{"formula": "Cs₂MgGe₄", "sg": "No. 216", "case": "temperature: 300, doping: 20", "xc": "scattering in proportion to the density of states in r2SCAN with spin-orbit coupling", "S (n-type, 10²⁰ cm⁻³, 300 K, τ ∝ 1/DOS) [uV/K]": -32, "thermoelectric power for 10²⁰ holes/cm³ at 300 K in the DOS scattering model [uV/K]": 388}
{"formula": "NaCaBi", "sg": "No. 194", "case": "temperature: 300, doping: 20", "xc": "scattering in proportion to the density of states in PBE with spin-orbit coupling", "S (n-type, 10²⁰ cm⁻³, 300 K, τ ∝ 1/DOS) [uV/K]": -144, "thermoelectric power for 10²⁰ holes/cm³ at 300 K in the DOS scattering model [uV/K]": 45}
{"formula": "FeSi-type OsSi", "sg": "P213", "case": "temperature: 300, doping: 20", "xc": "scattering in proportion to the density of states in r2SCAN", "S (n-type, 10²⁰ cm⁻³, 300 K, τ ∝ 1/DOS) [uV/K]": -356, "thermoelectric power for 10²⁰ holes/cm³ at 300 K in the DOS scattering model [uV/K]": 215}